Calculated properties

formula & space group & functional & result \\
\hline
LiCoAlSi & F-43m & r2SCAN & unit-cell volume (16 atoms) 180.8 Å³ \\
Be2Hg5Te7 & R-3m, No. 166 & r2SCAN & conventional cell volume (hexagonal axes) 1089 Å³; number of atoms in the cell 42; volume per atom 25.93 Å³ \\
BaCs2Ge2Te4 & C2/m, No. 12 & MACE-MPA-0+D3(BJ) (machine-learned potential) & cell volume (18 atoms) 694.2 Å³ \\
Al3GaZn5MgO12 & Cm, No. 8 & PBE & volume of the unit cell 484.8 Å³; number of formula units Z 2; volume per atom 11.02 Å³ \\
galena (PbS) & Fm-3m, No. 225 & PBEsol & volume of the unit cell 209.2 Å³; number of atoms in the cell 8 \\
EuBPO5 & P3121, No. 152 & r2SCAN & cell volume 277.2 Å³; number of formula units Z 3 \\
A15 V3Si & Pm-3n, No. 223 & PET-OMAD-S (machine-learned potential) & volume of the conventional unit cell 100.1 Å³; number of formula units Z 2 \\
InTlS2-III & P63/mmc, No. 194 & MACE-MPA-0 (machine-learned potential) & cell volume V 197.9 Å³; number of atoms in the cell 8 \\
NbTaP2 & Imm2, No. 44 & PBEsol & unit cell volume 124.1 Å³; number of formula units Z 2 \\
Sn4Rh4La3 & Immm, No. 71 & PBEsol & volume of the unit cell (Z = 2) 507.2 Å³ \\
FeZn3Se4 & Cm, No. 8 & r2SCAN & unit cell volume (16 atoms) 363.7 Å³ \\
ScAg2YO4 & Pbcn, No. 60 & r2SCAN & volume of the conventional unit cell 482.2 Å³; number of atoms in the cell 32 \\